Computed values

LiBGeS4 (space group C2)
functional: SCAN
remark: doubtful: it includes the strain energy of another functional's geometry
total energy minus that of the I-4 configuration in which 100% of pairs are unlike: 144.6 meV atom⁻¹